Simulation summary

orthorhombic RbPSeS2 (space group Immm, #71); r2SCAN+rVV10; mean phonon frequency (Rb): 67 cm-1; mean phonon frequency (P): 391 cm-1; mean phonon frequency (Se): 140 cm-1; mean phonon frequency (S): 215 cm-1
trigonal AgPd2S3 (silver palladium sulfide) (space group P-3m1, #164); r2SCAN; mean phonon frequency (Ag): 77 cm-1; mean phonon frequency (Pd): 167 cm-1; mean phonon frequency (S): 262 cm-1
triclinic C5H7CdCl2N3O3 (space group P-1, #2); r2SCAN+rVV10; mean phonon frequency (Cd): 108 cm-1; mean phonon frequency (C): 910 cm-1; mean phonon frequency (O): 456 cm-1; mean phonon frequency (N): 736 cm-1; mean phonon frequency (H): 1663 cm-1; mean phonon frequency (Cl): 151 cm-1
rhombohedral CoMn2TiO6 (cobalt manganese titanium oxide) (space group R3, #146); r2SCAN+U; mean phonon frequency (Co): 195 cm-1; mean phonon frequency (Mn): 266 cm-1; mean phonon frequency (Ti): 308 cm-1; mean phonon frequency (O): 430 cm-1